compound  symmetry  functional  remark  result
Mg(NO3)2·2H2O  P21/c  r²SCAN+rVV10  -  volume of the unit cell (30 atoms) 283.2 Å³
Rb4ZnO3  C2/c  DFT (PBE)  -  unit cell volume 771.8 Å³; number of formula units Z 4
TaNb2Mo5  I4/mmm  DFT (r2SCAN)  -  cell volume V (16 atoms) 262.5 Å³; volume per atom 16.41 Å³
MoCrB4  P-6m2  DFT (r2SCAN)  -  cell volume 52.92 Å³; number of atoms in the cell 6
BaGeO3  P-1  DFT (r2SCAN)  -  unit cell volume (30 atoms) 545.4 Å³; volume per atom 18.18 Å³
LiBeBO3  P1  DFT (r2SCAN)  -  cell volume V (Z = 1) 47.16 Å³
VSn  P213  DFT-LDA  -  unit-cell volume (8 atoms) 135.1 Å³
InCl  Fm-3m  optB86b-vdW  -  unit-cell volume 255.6 Å³; number of atoms in the cell 8
Zn3GeF8  Cm  DFT (r2SCAN)  -  volume of the unit cell (Z = 2) 366.2 Å³; volume per atom 15.26 Å³
BaLaCu2Sb2  P-3m1  DFT (r2SCAN)  -  unit cell volume (Z = 1) 161.8 Å³
LaScO2  R-3m  MS-B86bl  -  cell volume V (hexagonal axes) 237.1 Å³; number of formula units Z 3
Al3BN4  P-43m  DFT-LDA  -  unit cell volume 72.44 Å³; number of formula units Z 1; volume per atom 9.055 Å³
MgMn3NCl5  P21/m  r²SCAN+U+rVV10  -  unit-cell volume 384.0 Å³; number of formula units Z 2
ordered Sc2Se1.5Te1.5  Cm  r²SCAN+D3(BJ)  -  cell volume V 531.8 Å³; number of atoms in the cell 20
Tl7PtSe8  Fm-3m  DFT (r2SCAN)  -  volume of the conventional unit cell 1695 Å³; number of formula units Z 4
ordered ZnSe0.5S0.5  P-4m2  DFT (PBE)  -  unit cell volume 87.02 Å³; number of atoms in the cell 4
KScZr2O2N2  P63mc  DFT (r2SCAN)  -  volume of the unit cell (16 atoms) 206.6 Å³; volume per atom 12.91 Å³
RuB  P63/mmc  DFT (PBEsol)  -  volume of the unit cell (Z = 2) 39.97 Å³; volume per atom 9.991 Å³
Ag4ZnS3  P1  r²SCAN+rVV10  -  unit cell volume 320.6 Å³; number of atoms in the cell 16
BiCuTe2  P3m1  DFT (r2SCAN)  -  unit cell volume 118.5 Å³; number of formula units Z 1
ordered In0.5Sc0.25Al0.25N  Cm  DFT (r2SCAN)  -  cell volume 222.8 Å³; number of atoms in the cell 16
Ba3S2  R-3m  r²SCAN+rVV10  -  unit cell volume (hexagonal axes, 15 atoms) 598.5 Å³
ScInN2  P3m1  RPBE  -  volume of the conventional unit cell 62.22 Å³; number of formula units Z 1
Ag3Zn  Pm-3m  LAK  -  cell volume 73.04 Å³; number of formula units Z 1; volume per atom 18.26 Å³
Ti  Cmcm  EAM (force field)  -  unit-cell volume 71.45 Å³; number of atoms in the cell 4
Eu2PBr2  P-3m1  r²SCAN+rVV10  -  conventional cell volume 151.5 Å³; number of atoms in the cell 5
LiTlZn14Ti16O48  R3  HSEsol  -  unit-cell volume (hexagonal axes, Z = 3) 2407 Å³
Sb2O(SO4)2  C2/c  DFT (r2SCAN)  -  unit cell volume 1435 Å³; number of formula units Z 8
InGaN2  P2/m  PET-MAD-S 1.6 (machine-learned potential)  -  volume of the unit cell 132.3 Å³; number of formula units Z 3
PdAgH2  R-3m  DFT (PBEsol)  -  unit cell volume (hexagonal axes, 12 atoms) 117.8 Å³
PbTeWO6  P3  DFT (r2SCAN)  -  cell volume V 136.9 Å³; number of atoms in the cell 9
MnFe  P4/mmm  DFT (PBEsol)  doubtful  unit-cell volume 20.16 Å³; number of formula units Z 1